Calculated properties

At the DFT-PBE level, cubic lithium germanide Li3Ge in Fm-3m, No. 225 shows a unit cell volume (Z = 4) of 249.1 Å³ and a volume per atom of 15.57 Å³.

According to WC, rhombohedral lithium tantalum niobium oxide Li2TaNbO6 in R3, No. 146 has a unit cell volume (hexagonal axes) of 318.2 Å³ and a number of atoms in the cell of 30.

According to HSEsol, tetragonal AlNaS4Si in I-4, No. 82 has a unit cell volume of 329.7 Å³ and a number of formula units Z of 2.

At the SOGGA level, TaAs2 in C2/m shows a unit cell volume of 209.7 Å³ and a number of atoms in the cell of 12.

At the PET-MAD-S 1.6 (machine-learned potential) level, trigonal As4Ga3In3P2 in P3m1, No. 156 shows a unit cell volume of 296.9 Å³ and a number of formula units Z of 1.

According to r2SCAN0, tetragonal barium zincate in P4/nmm, No. 129 has a unit cell volume (Z = 2) of 119.5 Å³.

At the DFT-HSE06 level, trigonal lithium barium oxide Li2BaO2 in P-3m1, No. 164 shows a unit cell volume of 68.62 Å³ and a number of formula units Z of 1.

At the PET-OMat-S (machine-learned potential) level, hexagonal niobium aluminum nitride Nb3AlN4 in P-6m2, No. 187 shows a unit cell volume (8 atoms) of 85.09 Å³.

According to DFT-r2SCAN, monoclinic tungsten molybdenum oxide WMoO6 in P21, No. 4 has a unit cell volume of 219.6 Å³ and a number of formula units Z of 2.

At the PBEsol+U level, cubic HNTi in F-43m, No. 216 shows a unit cell volume (Z = 4) of 101.2 Å³.

At the DFT-r2SCAN level, Ti5Os4 in R-3 shows a unit cell volume (hexagonal axes) of 799.7 Å³ and a number of atoms in the cell of 54.

According to PET-OMat-S (machine-learned potential), rhombohedral Mg-Au-Cu-Sn compound Mg2Au4CuSn in R-3m, No. 166 has a unit cell volume (hexagonal axes, 24 atoms) of 434.0 Å³.

According to DFT-r2SCAN, trigonal rubidium sodium gallium fluoride Rb3Na2GaF9 in P-3m1, No. 164 has a unit cell volume of 228.9 Å³ and a number of formula units Z of 1.

According to DFT-r2SCAN, CuMnVO5 in C2/c has a unit cell volume (32 atoms) of 379.5 Å³.

According to PET-OMAD-S (machine-learned potential), tetragonal S2SeTe3Zn6 in P-4m2, No. 115 has a unit cell volume (Z = 1) of 287.4 Å³ and a volume per atom of 23.95 Å³.

At the DFT-HSE06 level, monoclinic scandium indium nitride Sc5InN6 in P2/m, No. 10 shows a unit cell volume (Z = 1) of 138.1 Å³.

At the r2SCAN+rVV10 level, orthorhombic Hg2MgSe2Te in Imm2, No. 44 shows a unit cell volume of 360.5 Å³ and a number of atoms in the cell of 12.

At the DFT-PBEsol level, tetragonal zinc telluride in I4/m, No. 87 shows a unit cell volume of 534.7 Å³ and a number of atoms in the cell of 16.

At the r2SCAN+U level, triclinic CuO7P2Zn in P-1, No. 2 shows a unit cell volume of 245.3 Å³ and a number of formula units Z of 2.

According to r2SCAN+rVV10, rhombohedral Au3NbSeTe3 in R3m, No. 160 has a unit cell volume (hexagonal axes) of 699.6 Å³ and a number of formula units Z of 3.

According to DFT-PBEsol, SrPb3V2O8 in Amm2 has a unit cell volume (Z = 2) of 369.5 Å³.

At the DFT-r2SCAN level, tetragonal Ti-Re-Os-Pd compound Ti4Re2OsPd in P4/mmm, No. 123 shows a unit cell volume (16 atoms) of 238.9 Å³.

At the r2SCAN+rVV10 level, HgAs2 in C2/m shows a unit cell volume of 288.7 Å³ and a number of atoms in the cell of 12.

According to DFT-r2SCAN, hexagonal Li-Ni-Sn compound Li4NiSn in P6/mmm, No. 191 has a unit cell volume of 90.48 Å³ and a number of atoms in the cell of 6.

At the DFT-r2SCAN level, hexagonal Li-Rh compound LiRh in P-6m2, No. 187 shows a unit cell volume of 26.34 Å³ and a number of formula units Z of 1.

At the HISS level, UNi4Al in F-43m shows a unit cell volume (Z = 4) of 309.7 Å³ and a volume per atom of 12.90 Å³.

At the PET-OMAD-S (machine-learned potential) level, rhombohedral AsCdNSn in R3m, No. 160 shows a unit cell volume (hexagonal axes, Z = 3) of 250.8 Å³.

At the EAM (force field) level, MoNi2 in P6/mmm shows a unit cell volume (Z = 1) of 39.42 Å³.

At the DFT (LDA) level, orthorhombic boron phosphide in Fmm2, No. 42 shows a unit cell volume of 127.3 Å³, a number of formula units Z of 4 and a volume per atom of 15.91 Å³.

According to DFT-r2SCAN, hexagonal erbium copper aluminum germanide Er3CuAl3Ge2 in P-62m, No. 189 has a unit cell volume of 170.8 Å³, a number of atoms in the cell of 9 and a volume per atom of 18.98 Å³.

At the DFT-r2SCAN level, hexagonal Sm-Sc-Pd compound SmScPd in P-62m, No. 189 shows a unit cell volume (Z = 3) of 213.0 Å³ and a volume per atom of 23.67 Å³.

According to HSEsol, LiBaInP2 in P21/c has a unit cell volume (Z = 4) of 485.4 Å³.